Simulation summary

trigonal HfP<sub>2</sub>O<sub>6</sub>F<sub>2</sub> (space group P-3m1), nanosheet, 1 monolayer | r2SCAN+D3(BJ)-ATM | energy of cleavage 0.23 J/m2
orthorhombic In<sub>2</sub>SrSe<sub>4</sub> (space group Fddd), Sn incorporated on the In sublattice (SnIn), site multiplicity 32, Wyckoff letter h, frac. coords 0.12 0.25 0.49 | r2SCAN+rVV10 with HSE06 band edges | unpaired-spin count for q = +1 0.00 | unpaired-spin count for q = 0 1 | unpaired-spin count for q = -1 0.00
cubic CaF<sub>2</sub> (space group Fm-3m), wavelength: 589 | HSE06 with independent particles, at 589 nm | HSE06 refractive index at 589 nm (for photon energies below the direct gap) 1.45 | Δn at 589 nm (HSE06 bands, for hν < direct E<sub>g</sub>) 0.000
tetragonal Ce<sub>2</sub>SrO<sub>4</sub> (space group I-42d) | r2SCAN | bulk modulus B 107 GPa
tetragonal Co<sub>2</sub>YLaSi<sub>2</sub> (space group P4mm) | r2SCAN | largest sphere-integrated spin magnetisation 0.86 Bohr magnetons | altermagnetic stabilisation energy, min E<sub>other</sub> − min E<sub>AM</sub> -86 meV per magnetic atom
hexagonal AuTa<sub>4</sub>C<sub>2</sub>As (space group P-6m2) | MS-PBEl | N(E) within ~0.2 eV of E<sub>F</sub> 0.343 states/eV per atom
CdZn3Te4 (space group P-4m2), -1.6% biaxial strain in the (001) plane | r2SCAN | cell parameter a 4.320 angstrom | cell length c 12.74 angstrom | ρ<sub>calc</sub> 5.721 g/cm^3 | nearest-neighbor distance averaged over all atoms 2.664 angstrom | smallest first-neighbour distance of cadmium 2.805 angstrom | longest Cd bond length in the first coordination shell 2.805 angstrom
rhombohedral Sn<sub>4</sub>Ti<sub>6</sub>Zr (space group R-3m), +2% (0001) biaxial strain | PBEsol | calculated energy gap 0.00 eV
tetragonal Be<sub>2</sub>SrN<sub>2</sub> (space group I4/mcm), 300 K | r2SCAN | cutoff frequency for 50% of the phonon heat transport 244 cm-1 | cutoff frequency for 90% of the phonon heat transport 561 cm-1
monoclinic CdAg<sub>2</sub>SiSe<sub>3</sub>S (space group Cm), F incorporated on the Se sublattice (FSe), crystallographic site 2a located at 0.67, 0, 0.24 | HSE06 | E(0/+) - E<sub>VBM</sub> 1.49 eV | donor ionization energy (0/+) 0.02 eV
cubic perovskite SnSrO<sub>3</sub> | r2SCAN | highest polar longitudinal optical phonon frequency 796 cm-1
orthorhombic Mn<sub>3</sub>W<sub>13</sub> (space group Amm2) | r2SCAN | net spin moment 0.39 Bohr magnetons per atom
orthorhombic AuLaBaTe<sub>3</sub> (space group Cmcm) | HSE06 + spin-orbit coupling | undoped thermopower at 900 K with ∇T along a -87 uV/K | intrinsic Seebeck coefficient along the b axis at 600 K 221 uV/K | intrinsic Seebeck coefficient along the b axis at 900 K 142 uV/K | intrinsic Seebeck coefficient along the c axis at 600 K 344 uV/K | intrinsic Seebeck coefficient along the c axis at 900 K 270 uV/K
orthorhombic Co1 Ge2 Pr3 (space group Pnma, No. 62) | r2SCAN | principal EFG component V<sub>zz</sub> at the Co site 7.33 ×10²¹ V/m² | Co quadrupolar asymmetry parameter η<sub>Q</sub> 0.04 | absolute value of eQV_zz/h at the cobalt nucleus 74.4 MHz | highest NQR transition frequency for Co 15.9 MHz
Gd2(C3H2O6)3·6H2O (space group R32) | r2SCAN+rVV10 | net spin moment 0.26 Bohr magnetons per atom
triclinic C<sub>9</sub>H<sub>7</sub>ClN<sub>2</sub> (space group P-1) | HSE06 | calculated energy gap 3.70 eV
lanthanum monosulfide (100) (Fm-3m)/KErTe<sub>2</sub>(10-14) (R-3m) stack | r2SCAN+rVV10 | d<sub>min</sub> (film–substrate) 2.85 angstrom | interface dipole Δ -1.03 eV
Mg2CdTeSe2 (space group Cmc21), (310) surface, ending in MgCdTeSe over MgSe | r2SCAN+rVV10 | specific surface energy 0.48 J/m2
Cu2MnBr8 (space group P-1) | HSE06 | calculated energy gap 1.50 eV
monoclinic SbSe (space group C2/m) | r2SCAN+rVV10 | second-order elastic constant C<sub>44</sub> 35.8 GPa | second-order elastic constant C<sub>55</sub> 4.8 GPa | second-order elastic constant C<sub>66</sub> 6.9 GPa | second-order elastic constant C<sub>15</sub> 4.2 GPa | second-order elastic constant C<sub>25</sub> -4.4 GPa | second-order elastic constant C<sub>35</sub> -6.2 GPa
trigonal Ga<sub>6</sub>IrBa<sub>2</sub> (space group P-3m1) | r2SCAN | mean Bader basin volume V<sub>Bader</sub> of Ba 27.0 Å³ | mean Bader basin volume V<sub>Bader</sub> of Ir 26.4 Å³ | mean Bader basin volume V<sub>Bader</sub> of Ga 22.4 Å³
triclinic C<sub>10</sub>H<sub>18</sub>N<sub>8</sub>O<sub>14</sub>U (space group P-1) | r2SCAN + spin-orbit coupling | r²SCAN bandgap including SOC 2.02 eV
monoclinic FeCa<sub>2</sub>N<sub>2</sub> (space group C2/m), (001) surface, d<sub>slab</sub> = 11.2 Å | HSE06 (remark: not the ground state) | largest local spin magnetic moment μ<sub>spin</sub> 2.692 Bohr magnetons
triclinic Mo<sub>4</sub>SrBa<sub>3</sub>O<sub>16</sub> (space group P1) | r2SCAN | second-order elastic constant C<sub>45</sub> 4.0 GPa | second-order elastic constant C<sub>46</sub> -1.6 GPa | second-order elastic constant C<sub>56</sub> -2.6 GPa